When GeRhSc (space group Pnma, orthorhombic) is calculated with DFT (r2SCAN), the density is 7.34 g/cc, the decomposition energy (negative if stable) is -61 meV per atom, the energy of cohesion is 5.50 eV atom⁻¹ and the total DOS at the Fermi energy is 0.34 per eV per atom.
When amorphous 42.8ZnO·41.6SnO₂·15.6In₂O₃ is calculated with r2SCAN+rVV10 (remark: a learned potential made the glass), the density is 6.485 g/cc, the E is 117.195 GPa, the mean cationic coordination number ⟨CN⟩ is 5.294, the bond length (mean) is 2.076 Å and the energy of formation is -1.723 eV atom⁻¹.
When amorphous Sb23Ge6Se48.3Te22.7 is calculated with a learned potential, the density is 5.121 g/cc and the atomic density (N) is 31.000 atoms/nm³.
When amorphous 54.6ZrO₂-36.1TiO₂-9.3Bi₂O₃ (mol%) is calculated with r2SCAN+rVV10 (remark: a learned potential made the glass), the density is 5.758 g/cc, the E is 112 GPa, the mean cationic coordination number ⟨CN⟩ is 6.17, the bond length (mean) is 2.113 Å and the energy of formation is -3.20 eV atom⁻¹.
When CrFe5Ni (space group R3m) is calculated with DFT (PBEsol), the density is 8.949 g/cc, the average nearest-neighbor distance is 2.426 Å, the length of lattice vector a is 2.438 Å, the cell parameter along the c axis is 42.17 Å and the average Cr-site bond length (12 nearest neighbors) is 2.455 Å.
When BiInS₂ (space group P2/c, monoclinic) is calculated with DFT (PBEsol), the density is 6.394 g/cc, the average nearest-neighbor distance is 2.626 Å, the length of lattice vector a is 8.663 Å, the b-axis length is 3.709 Å, the cell parameter along the c axis is 6.467 Å and the interaxial angle β in the conventional cell is 104.1 °.
When amorphous 57Ta₂O₅·43Nb₂O₅ is calculated with r2SCAN+rVV10 (remark: a learned potential made the glass), the density is 5.866 g/cc, the E is 79.328 GPa, the mean cationic coordination number ⟨CN⟩ is 5.506, the bond length (mean) is 1.953 Å and the energy of formation is -2.941 eV atom⁻¹.
When K₃SbSe₄ (space group R3c, rhombohedral) is calculated with DFT (r2SCAN), the density is 3.52 g/cc, the decomposition energy (negative if stable) is -31 meV per atom and the energy of cohesion is 2.93 eV atom⁻¹.
When amorphous 68.2Al₂O₃-13.6B₂O₃-18.2SiO₂ (mol%) is calculated with r2SCAN+rVV10 (remark: a learned potential made the glass), the density is 2.868 g/cc, the E is 124.266 GPa, the mean cationic coordination number ⟨CN⟩ is 4.258, the bond length (mean) is 1.745 Å and the energy of formation is -3.072 eV atom⁻¹.
When delta′-Ti2N (space group I41/amd) is calculated with DFT (r2SCAN), the density is 4.83 g/cc, the decomposition energy (negative if stable) is 16 meV per atom, the energy of cohesion is 6.16 eV atom⁻¹ and the total DOS at the Fermi energy is 0.41 per eV per atom. In the lab, Ti2N (P42/mnm) shows a density of 4.91 g/cm³ (X-ray density).
When OS₇Te₂₇Zn₃₅ (space group P1, triclinic) is calculated with HSEsol, the density is 5.58 g/cc and the decomposition energy (negative if stable) is 49 meV per atom.
We ran DFT (r2SCAN) on ZrNi2Si2 (space group I4/mmm) and found that its density is 6.48 g/cc, its decomposition energy (negative if stable) is -43 meV per atom, its energy of cohesion is 5.71 eV atom⁻¹ and its total DOS at the Fermi energy is 0.51 per eV per atom.